* ferroelectric Sn2P2S6: r²SCAN average volume of tin atoms by Bader partitioning 24.8 Å^3, average volume of phosphorus atoms by Bader partitioning 10.9 Å^3, average volume of sulfur atoms by Bader partitioning 29.2 Å^3
* CrCoIr3 (space group P-1, #2): r²SCAN average volume of chromium atoms by Bader partitioning 9.1 Å^3, average volume of cobalt atoms by Bader partitioning 9.9 Å^3, average volume of iridium atoms by Bader partitioning 15.8 Å^3
* CeCo9Ge4 (space group I4/mcm): r²SCAN average volume of cerium atoms by Bader partitioning 19.5 Å^3, average volume of cobalt atoms by Bader partitioning 11.8 Å^3, average volume of germanium atoms by Bader partitioning 14.9 Å^3
* Ru2TaGe (space group I4/mmm, #139): r²SCAN average volume of ruthenium atoms by Bader partitioning 16.2 Å^3, average volume of tantalum atoms by Bader partitioning 12.5 Å^3, average volume of germanium atoms by Bader partitioning 13.6 Å^3
* YRhBi (space group F-43m, #216): r²SCAN average volume of yttrium atoms by Bader partitioning 16.1 Å^3, average volume of rhodium atoms by Bader partitioning 24.8 Å^3, average volume of bismuth atoms by Bader partitioning 31.9 Å^3
* LaZnInTe3 (space group P2_1/m, #11): r2SCAN+rVV10 average volume of lanthanum atoms by Bader partitioning 23.4 Å^3, average volume of zinc atoms by Bader partitioning 16.4 Å^3, average volume of indium atoms by Bader partitioning 30.2 Å^3, average volume of tellurium atoms by Bader partitioning 44.1 Å^3
* EuAu2Si2 (space group I4/mmm): r²SCAN average volume of europium atoms by Bader partitioning 18.8 Å^3, average volume of gold atoms by Bader partitioning 22.3 Å^3, average volume of silicon atoms by Bader partitioning 16.3 Å^3
* Sr2MnRhO6 (space group I4/m, #87): r2SCAN+U average volume of strontium atoms by Bader partitioning 15.0 Å^3, average volume of manganese atoms by Bader partitioning 6.7 Å^3, average volume of rhodium atoms by Bader partitioning 10.5 Å^3, average volume of oxygen atoms by Bader partitioning 11.5 Å^3
* AgNbMoO6 (space group P-31c, #163): r²SCAN average volume of silver atoms by Bader partitioning 17.5 Å^3, average volume of niobium atoms by Bader partitioning 9.1 Å^3, average volume of molybdenum atoms by Bader partitioning 8.6 Å^3, average volume of oxygen atoms by Bader partitioning 13.5 Å^3
* Zr2RhSi (space group Amm2, #38): r²SCAN average volume of zirconium atoms by Bader partitioning 14.6 Å^3, average volume of rhodium atoms by Bader partitioning 23.0 Å^3, average volume of silicon atoms by Bader partitioning 21.0 Å^3
* La6As2Te3Se (space group C2/m, #12): r2SCAN+rVV10 average volume of lanthanum atoms by Bader partitioning 24.0 Å^3, average volume of arsenic atoms by Bader partitioning 35.4 Å^3, average volume of tellurium atoms by Bader partitioning 42.4 Å^3, average volume of selenium atoms by Bader partitioning 33.8 Å^3
* Ba2Mo3O10 (space group C2/m, #12): r2SCAN+U average volume of barium atoms by Bader partitioning 22.8 Å^3, average volume of molybdenum atoms by Bader partitioning 9.2 Å^3, average volume of oxygen atoms by Bader partitioning 13.1 Å^3
* LaAgZnIn (space group F-43m, #216): r²SCAN average volume of lanthanum atoms by Bader partitioning 22.1 Å^3, average volume of silver atoms by Bader partitioning 23.2 Å^3, average volume of zinc atoms by Bader partitioning 20.4 Å^3, average volume of indium atoms by Bader partitioning 24.9 Å^3
* C10H16ClN3O3 (space group P-1): r2SCAN+rVV10 average volume of carbon atoms by Bader partitioning 9.1 Å^3, average volume of hydrogen atoms by Bader partitioning 4.9 Å^3, average volume of oxygen atoms by Bader partitioning 17.8 Å^3, average volume of nitrogen atoms by Bader partitioning 9.7 Å^3, average volume of chlorine atoms by Bader partitioning 33.9 Å^3
* Sc4As3Te (space group P6_3/mmc, #194): r²SCAN average volume of scandium atoms by Bader partitioning 11.4 Å^3, average volume of arsenic atoms by Bader partitioning 30.5 Å^3, average volume of tellurium atoms by Bader partitioning 36.3 Å^3
* UFeSi (space group Pnma, #62): r²SCAN average volume of uranium atoms by Bader partitioning 20.0 Å^3, average volume of iron atoms by Bader partitioning 13.0 Å^3, average volume of silicon atoms by Bader partitioning 16.7 Å^3
* Ir2GeSi (space group Pmn21): r²SCAN average volume of iridium atoms by Bader partitioning 18.9 Å^3, average volume of germanium atoms by Bader partitioning 12.3 Å^3, average volume of silicon atoms by Bader partitioning 9.5 Å^3
* MnP-type PdSn: r²SCAN average volume of palladium atoms by Bader partitioning 19.3 Å^3, average volume of tin atoms by Bader partitioning 19.6 Å^3
* RbCaSnCl5 (space group C2/c, #15): r2SCAN+rVV10 average volume of rubidium atoms by Bader partitioning 27.9 Å^3, average volume of calcium atoms by Bader partitioning 13.4 Å^3, average volume of tin atoms by Bader partitioning 24.1 Å^3, average volume of chlorine atoms by Bader partitioning 34.9 Å^3
* PdS2O7 (space group P2_1/c, #14): r²SCAN average volume of palladium atoms by Bader partitioning 14.7 Å^3, average volume of sulfur atoms by Bader partitioning 3.7 Å^3, average volume of oxygen atoms by Bader partitioning 15.3 Å^3
* ScAg6Zn8 (space group R-3, #148): r²SCAN average volume of scandium atoms by Bader partitioning 12.4 Å^3, average volume of silver atoms by Bader partitioning 19.2 Å^3, average volume of zinc atoms by Bader partitioning 15.2 Å^3
* La7Co2In3 (space group Cmmm, #65): r²SCAN average volume of lanthanum atoms by Bader partitioning 26.8 Å^3, average volume of cobalt atoms by Bader partitioning 20.1 Å^3, average volume of indium atoms by Bader partitioning 43.5 Å^3
* Pd8In2Sb (space group C2/m): r²SCAN average volume of palladium atoms by Bader partitioning 16.6 Å^3, average volume of indium atoms by Bader partitioning 15.1 Å^3, average volume of antimony atoms by Bader partitioning 17.1 Å^3
* Ce5NiPb3 (space group P63/mcm): r²SCAN average volume of cerium atoms by Bader partitioning 25.0 Å^3, average volume of nickel atoms by Bader partitioning 23.2 Å^3, average volume of lead atoms by Bader partitioning 41.9 Å^3
* AgH2I3 (space group P-1, #2): r2SCAN+rVV10 average volume of silver atoms by Bader partitioning 24.0 Å^3, average volume of hydrogen atoms by Bader partitioning 6.4 Å^3, average volume of iodine atoms by Bader partitioning 45.1 Å^3
* La5Ge3P (space group P6_3/mcm, #193): r²SCAN average volume of lanthanum atoms by Bader partitioning 24.8 Å^3, average volume of germanium atoms by Bader partitioning 37.5 Å^3, average volume of phosphorus atoms by Bader partitioning 27.0 Å^3
* Bi2MnTe4 (space group C2/m, #12): r2SCAN+rVV10 average volume of bismuth atoms by Bader partitioning 27.6 Å^3, average volume of manganese atoms by Bader partitioning 14.3 Å^3, average volume of tellurium atoms by Bader partitioning 39.0 Å^3
* NbVB3 (space group Cmcm, #63): r²SCAN average volume of niobium atoms by Bader partitioning 10.9 Å^3, average volume of vanadium atoms by Bader partitioning 9.3 Å^3, average volume of boron atoms by Bader partitioning 8.5 Å^3
* RbAg2IrCl6 (space group R-3): r2SCAN+rVV10 average volume of rubidium atoms by Bader partitioning 28.2 Å^3, average volume of silver atoms by Bader partitioning 19.9 Å^3, average volume of iridium atoms by Bader partitioning 14.7 Å^3, average volume of chlorine atoms by Bader partitioning 27.6 Å^3
* Ag2CuAlS4 (space group I-4): r²SCAN average volume of silver atoms by Bader partitioning 20.6 Å^3, average volume of copper atoms by Bader partitioning 13.1 Å^3, average volume of aluminum atoms by Bader partitioning 5.3 Å^3, average volume of sulfur atoms by Bader partitioning 26.2 Å^3
* kröhnkite-type Na2Cd(SeO4)2·2H2O: r²SCAN average volume of sodium atoms by Bader partitioning 8.8 Å^3, average volume of cadmium atoms by Bader partitioning 14.5 Å^3, average volume of hydrogen atoms by Bader partitioning 1.6 Å^3, average volume of selenium atoms by Bader partitioning 8.4 Å^3, average volume of oxygen atoms by Bader partitioning 16.5 Å^3
* MgCrO4·5H2O (space group P-1, #2): r2SCAN+rVV10 average volume of magnesium atoms by Bader partitioning 4.6 Å^3, average volume of chromium atoms by Bader partitioning 7.2 Å^3, average volume of oxygen atoms by Bader partitioning 17.2 Å^3, average volume of hydrogen atoms by Bader partitioning 1.8 Å^3